Calculated properties

orthorhombic Hg(NH₂)Br (space group Pmma) by the Bethe-Salpeter equation (on r2SCAN's bands) → BSE binding energy of the lowest singlet exciton 0.420 eV, energy offset ΔE of the lowest optically bright exciton from the lowest singlet state 228 meV, E(first non-dark singlet) − E(S_1) 228 meV, total oscillator strength density of the lowest-lying bright exciton 0.18 per nm³, f_osc (first bright exciton, optimal polarization) 0.5 per nm³, singlet–triplet energy gap ΔE_ST 81.1 meV
rock-salt SrO (space group Fm-3m) by the Bethe-Salpeter equation (on r2SCAN's bands) → BSE binding energy of the lowest singlet exciton 0.516 eV, singlet–triplet energy gap ΔE_ST 45.8 meV, f_osc (first bright exciton, optimal polarization) 4.3 per nm³, total oscillator strength density of the lowest-lying bright exciton 4.33 per nm³, E(first non-dark singlet) − E(S_1) 8 meV, energy offset ΔE of the lowest optically bright exciton from the lowest singlet state 8 meV